W3Ru3Cd in Cm, #8 | r2SCAN | magnetic moment 0.00 μB/formula unit